tetragonal AsMn$_{2}$ [P4/nmm] / PBEsol (remark: other calculations of this phase find no net moment) / magnetic moment per formula unit 5.0 μB
Al$_{4}$Ir$_{2}$MnNi [Cmmm] / PBEsol (remark: another spin order may be lower) / magnetic moment per formula unit 1.03 μB